Simulation summary

* orthorhombic Y2CoAs (Amm2): r2SCAN net magnetic moment 0.00 μB per formula unit